DFT results

1. CaO₉Ru₃Sr₂ in P4/mmm, #123: PBEsol cell volume V 177.4 Å³, number of atoms in the cell 15, volume per atom 11.83 Å³
2. BaO₆SnSrTi in Pmmm, #47: rigid-ion Morse (force field) cell volume V (Z = 1) 130.8 Å³, volume per atom 13.08 Å³